{"compound": "TiMo2Si6", "space_group": "C222", "method": "DFT (r2SCAN)", "Ti 3d contribution to N(EF) in states per eV per Ti atom": 1.08, "Mo 4d contribution to N(EF) in states per eV per Mo atom": 0.61, "Si 3p contribution to N(EF) in states per eV per Si atom": 0.079}
{"compound": "tetragonal TaV₄W₁₇PbAs", "space_group": "I4mm, #107", "method": "r2SCAN, for its lowest face", "γs [J/m^2]": 0.13, "workfunction ϕ [eV]": 4.55}
{"compound": "tetragonal Hf₄FeZn", "space_group": "P4/mcc, #124", "method": "DFT (r2SCAN)", "total DOS at the Fermi energy calculated with SOC [per eV per atom]": 0.94, "atomisation energy per atom including spin-orbit effects [eV/atom]": 5.12}
{"compound": "HfSnS4", "space_group": "C2/m", "method": "LAK", "remark": "doubtful: it includes the strain energy of another functional's geometry", "formation energy from the elements [eV/atom]": -1.12}
{"compound": "orthorhombic MgCdTe₂", "space_group": "Amm2, #38", "system": "at 300 K", "method": "r2SCAN+rVV10", "lattice thermal conductivity κL [W/(m K)]": 2.3, "kL (no isotope scattering) [W/(m K)]": 2.4, "lattice thermal conductivity at a crystallite size of 100 nm [W/(m K)]": 1.4, "lattice heat diffusivity [mm²/s]": 2.0, "volumetric heat capacity at constant volume [MJ/(m³ K)]": 1.17, "Cv-weighted anharmonic phonon linewidth as % of frequency": 2.0}
{"compound": "orthorhombic Rb₃NbPo₂Se₂", "space_group": "Fmm2, #42", "method": "hybrid DFT (HSE06)", "calculated lowest direct bandgap [eV]": 1.83, "calculated E_gap with SO coupling [eV]": 1.47, "calculated min. direct gap (incl. SOC) [eV]": 1.47}
{"compound": "Ag2SnTeS2", "space_group": "Imm2", "method": "HSE06+SOC", "carrier concentration n = p in the undoped material at 600 K [cm⁻³]": 1.9e+15, "carrier concentration n = p in the undoped material at 900 K [cm⁻³]": 8.7e+16}
{"compound": "BaMg₂As₂(101̄1) [P3̄m1] with a WS₂(0001) [P6₃/mmc] overlayer", "method": "r2SCAN+rVV10", "work per unit area to separate the interface into two free surfaces [J/m^2]": 0.41, "shortest interfacial contact distance [Å]": 2.77, "interface dipole potential step ΔV [eV]": 0.42}
{"compound": "trigonal Cs₃Ge₂Br₉", "space_group": "P3m1, #156", "method": "r2SCAN+SOC", "spin-orbit-induced spin splitting in the valence band [meV]": 4, "conduction-electron spin splitting [meV]": 0.00}
{"compound": "C-type VP₃O₉", "space_group": "Cc, #9", "method": "r2SCAN+U", "spontaneous electric polarisation (Ps) [μC cm⁻²]": 0.0, "upper bound on the polarization switching barrier [meV per atom]": 2.3}
{"compound": "orthorhombic Mg₃V₂O₈", "space_group": "Cmce, #64", "system": "at 600 K", "method": "DFT (r2SCAN)", "heat-carrier mean free path (median) [nm]": 18, "median speed of heat-carrying phonons [km/s]": 4.2, "median τph (heat carriers) [ps]": 4.2}
{"compound": "tetragonal CuTlO₂", "space_group": "P4̄m2, #115", "method": "MACE-MPA-0 (machine-learned potential)", "arithmetic mean of the Voigt and Reuss shear moduli [GPa]": 18.50, "E_Hill [GPa]": 51.77, "elastic stiffness c11 [GPa]": 146.6, "elastic stiffness c12 [GPa]": 88.49, "elastic stiffness c13 [GPa]": 81.37, "elastic stiffness c33 [GPa]": 75.45}
{"compound": "monoclinic AgHg₂InS₄", "space_group": "Cm, #8", "system": "n-type conduction", "method": "HSE06+SOC", "Seebeck coefficient S at T = 900 K and doping concentration 1e+18 cm⁻³ [μV K⁻¹]": -333, "Seebeck coefficient S at T = 900 K and doping concentration 1e+19 cm⁻³ [μV K⁻¹]": -184, "Seebeck coefficient S at T = 900 K and doping concentration 1e+20 cm⁻³ [μV K⁻¹]": -67}
{"compound": "L12 Ti3Al", "space_group": "Pm-3m", "method": "DFT (r2SCAN)", "interband imaginary permittivity ε″ at 3 eV": 16, "interband imaginary permittivity ε″ at 5 eV": 8.3}
{"compound": "hexagonal Zr₄AlC₃ (101̄1) surface", "space_group": "P6₃/mmc, #194", "system": "outermost layer Zr, subsurface C (out of ZrC), Al, Zr, Zr, Zr, C, C, ZrC, Zr, Al, C and Zr", "method": "DFT (r2SCAN)", "vacuum work function [eV]": 3.26}
{"compound": "monoclinic Ba₂Y₂O₅", "space_group": "C2/m, #12", "system": "F_{O}, site 2a at 0 0 0", "method": "r2SCAN with HSE06 band edges", "remark": "further charges may be stable", "E(1+/0) - E_VBM [eV]": 4.32, "E_CBM - E(1+/0) [eV]": 0.03}